Computed values

r²SCAN gives Y₂ZrP₃ (I4/mmm) a colour CIELAB (L*) of 65, a colour CIELAB (a*) of -2, a colour CIELAB (b*) of -4 and a colour CIELAB (C*) of 4.
r²SCAN gives Sc₄Rh₅In (P4/mmm) a colour CIELAB (L*) of 72, a colour CIELAB (a*) of 5, a colour CIELAB (b*) of 14 and a colour CIELAB (C*) of 15.
r²SCAN predicts that LaPtSnH₂ (P6₃/mmc) has a colour CIELAB (L*) of 70, a colour CIELAB (a*) of -5, a colour CIELAB (b*) of 3 and a colour CIELAB (C*) of 6.
r²SCAN predicts that Ca₂MgZn₄Si₃ (P4̄m2) has a colour CIELAB (L*) of 76, a colour CIELAB (a*) of 0.00, a colour CIELAB (b*) of -3 and a colour CIELAB (C*) of 3.
r²SCAN predicts that ThRuAl (Pnma) has a colour CIELAB (L*) of 80, a colour CIELAB (a*) of 2, a colour CIELAB (b*) of 0.00 and a colour CIELAB (C*) of 2.
r²SCAN gives NbWMo (P3m1) a colour CIELAB (L*) of 80, a colour CIELAB (a*) of 3, a colour CIELAB (b*) of -2 and a colour CIELAB (C*) of 4.
r²SCAN gives SrMg₂Pd₂ (I4/mmm) a colour CIELAB (L*) of 84, a colour CIELAB (a*) of 2, a colour CIELAB (b*) of 9 and a colour CIELAB (C*) of 9.
r²SCAN predicts that FeCo₂RhN (P4/mmm) has a colour CIELAB (L*) of 79, a colour CIELAB (a*) of -5, a colour CIELAB (b*) of 1 and a colour CIELAB (C*) of 5.
r²SCAN+rVV10 gives Y₄PI₅ (C2/m) a colour CIELAB (L*) of 63, a colour CIELAB (a*) of -6, a colour CIELAB (b*) of 21 and a colour CIELAB (C*) of 22.
r²SCAN gives MgCu₆Zn₅ (Cmmm) a colour CIELAB (L*) of 86, a colour CIELAB (a*) of 21, a colour CIELAB (b*) of 25 and a colour CIELAB (C*) of 33.
r²SCAN predicts that Sc₅Se₂ (C2/c) has a colour CIELAB (L*) of 72, a colour CIELAB (a*) of -1, a colour CIELAB (b*) of 9 and a colour CIELAB (C*) of 9.
r²SCAN gives MgPt7Ge2Bi2 (I4/mmm) a colour CIELAB (L*) of 83, a colour CIELAB (a*) of 0.00, a colour CIELAB (b*) of -1 and a colour CIELAB (C*) of 1.
r²SCAN gives Li₃Hg₂Tl (P4/mmm) a colour CIELAB (L*) of 89, a colour CIELAB (a*) of 4, a colour CIELAB (b*) of -3 and a colour CIELAB (C*) of 5.
r²SCAN gives Pd2Pt2Au3 (C2/m) a colour CIELAB (L*) of 85, a colour CIELAB (a*) of 1, a colour CIELAB (b*) of 5 and a colour CIELAB (C*) of 5.
r²SCAN+rVV10 gives Y₆SnTe₂Se₃ (C2/m) a colour CIELAB (L*) of 62, a colour CIELAB (a*) of 2, a colour CIELAB (b*) of -4 and a colour CIELAB (C*) of 5.
r²SCAN gives Ca₃IrN₃ (P6₃/m) a colour CIELAB (L*) of 53, a colour CIELAB (a*) of -4, a colour CIELAB (b*) of 2 and a colour CIELAB (C*) of 4.
r²SCAN gives Sr₂PtIn₆ (P3̄m1) a colour CIELAB (L*) of 83, a colour CIELAB (a*) of 3, a colour CIELAB (b*) of 9 and a colour CIELAB (C*) of 9.
r²SCAN predicts that Ni8As2P (Immm) has a colour CIELAB (L*) of 79, a colour CIELAB (a*) of 0.00, a colour CIELAB (b*) of 8 and a colour CIELAB (C*) of 8.
r²SCAN gives LaZn₃ (Cmcm) a colour CIELAB (L*) of 84, a colour CIELAB (a*) of -1, a colour CIELAB (b*) of 0.00 and a colour CIELAB (C*) of 1.
r²SCAN predicts that ScNi₄Ag (F4̄3m) has a colour CIELAB (L*) of 83, a colour CIELAB (a*) of 0.00, a colour CIELAB (b*) of 9 and a colour CIELAB (C*) of 9.
r²SCAN gives Ca4InSi (C2/c) a colour CIELAB (L*) of 78, a colour CIELAB (a*) of 2, a colour CIELAB (b*) of 10 and a colour CIELAB (C*) of 10.
r²SCAN gives Mg₄Au₂In₅ (P2/m) a colour CIELAB (L*) of 93, a colour CIELAB (a*) of 1, a colour CIELAB (b*) of 1 and a colour CIELAB (C*) of 2.
r²SCAN gives Sc₂MgHfN (P4/mmm) a colour CIELAB (L*) of 75, a colour CIELAB (a*) of -3, a colour CIELAB (b*) of 0.00 and a colour CIELAB (C*) of 3.
r²SCAN predicts that Ba₂RhPtIn₆ (Immm) has a colour CIELAB (L*) of 81, a colour CIELAB (a*) of -2, a colour CIELAB (b*) of 2 and a colour CIELAB (C*) of 3.
r²SCAN+rVV10 predicts that Pt₃GaO₈ (R3̄m) has a colour CIELAB (L*) of 52, a colour CIELAB (a*) of -1, a colour CIELAB (b*) of -7 and a colour CIELAB (C*) of 7.
r²SCAN+rVV10 predicts that Ba₂RuCuN (P4/mmm) has a colour CIELAB (L*) of 75, a colour CIELAB (a*) of 0.00, a colour CIELAB (b*) of 2 and a colour CIELAB (C*) of 2.
r²SCAN predicts that Ca₂Pd₂Cu (Fdd2) has a colour CIELAB (L*) of 74, a colour CIELAB (a*) of 0.00, a colour CIELAB (b*) of 2 and a colour CIELAB (C*) of 2.
r²SCAN+U gives CaCr₄O₈ (R3̄m) a colour CIELAB (L*) of 37, a colour CIELAB (a*) of 3, a colour CIELAB (b*) of -8 and a colour CIELAB (C*) of 9.
r²SCAN predicts that Ca₂Zn₂Ge (C2/m) has a colour CIELAB (L*) of 76, a colour CIELAB (a*) of -2, a colour CIELAB (b*) of 2 and a colour CIELAB (C*) of 3.
r²SCAN gives Mg₅AuIn₄ (P4/mmm) a colour CIELAB (L*) of 93, a colour CIELAB (a*) of 2, a colour CIELAB (b*) of 3 and a colour CIELAB (C*) of 3.
r²SCAN gives Sc₃Rh (Immm) a colour CIELAB (L*) of 75, a colour CIELAB (a*) of 1, a colour CIELAB (b*) of 7 and a colour CIELAB (C*) of 7.
r²SCAN gives YB₁₂ (Fm3̄m) a colour CIELAB (L*) of 64, a colour CIELAB (a*) of -2, a colour CIELAB (b*) of -5 and a colour CIELAB (C*) of 5.